DFT (PBE) gives fcc copper a unit cell volume of 48.00 Å³, a number of atoms in the cell of 4 and a volume per atom of 12.00 Å³.
TM predicts that Rh2SbAsSe2 (P2_1, no. 4) has a volume of the conventional unit cell of 223.0 Å³ and a number of atoms in the cell of 12.
revPBE+D3(BJ) gives CaSi2Ge2 (P-3m1, no. 164) a volume of the conventional unit cell of 100.0 Å³ and a number of formula units Z of 1.
AFQMC gives calcium bromide fluoride (F-43m, no. 216) a cell volume V of 266.2 Å³ and a number of formula units Z of 4.
r²SCAN+U predicts that NaNbF6 (C2/m) has a cell volume V (Z = 2) of 280.3 Å³.
DFT (r2SCAN) gives MgPdAuZn (F-43m, no. 216) a unit cell volume (Z = 4) of 248.2 Å³.
rev-vdW-DF2 gives Sn4S4TeSe3 (Pm, no. 6) a unit cell volume of 306.7 Å³ and a number of formula units Z of 1.
DFT (PBEsol) gives Zr4N5 (C2/m, no. 12) a unit-cell volume (Z = 2) of 233.1 Å³ and a volume per atom of 12.95 Å³.
CHGNet 0.3.0+D3(BJ) (machine-learned potential) gives Rb3WO3F3 (R3, no. 146) a unit cell volume (hexagonal axes) of 579.3 Å³, a number of formula units Z of 3 and a volume per atom of 19.31 Å³.
r²SCAN+U predicts that MnFeTeO6 (Pc, no. 7) has a conventional cell volume (18 atoms) of 194.4 Å³.
MACE-MPA-0+D3(BJ) (machine-learned potential) gives InGaS3 (Cmc2_1, no. 36) a unit cell volume of 439.5 Å³, a number of formula units Z of 4 and a volume per atom of 21.98 Å³.
DFT (r2SCAN) gives PbTiN2 (Ima2, no. 46) a volume of the conventional unit cell (16 atoms) of 255.5 Å³.
r²SCAN+rVV10 gives Nb2SbO6F (Imma) a volume of the conventional unit cell of 560.8 Å³ and a number of atoms in the cell of 40.
hybrid DFT (HSE06) gives CrInO4 (P-3m1, no. 164) a unit cell volume of 203.5 Å³ and a number of atoms in the cell of 12.
DFT (PBEsol) predicts that Ga2PSb (P3m1) has a conventional cell volume of 386.5 Å³, a number of formula units Z of 4 and a volume per atom of 24.15 Å³.
DFT (r2SCAN) gives AgIn (Pm-3m, no. 221) a volume of the unit cell (2 atoms) of 41.42 Å³.